OFR2 run on Hf₃TiC₂S₂ (space group P-3m1, No. 164), biaxially strained by +2.4% in the (0001) plane, cell otherwise fixed (remark: doubtful: the average over energy may be far from the value at the Fermi level itself, and can even change the other way) finished: density of states within about 0.4 eV of the Fermi level = 0.254 states/eV per atom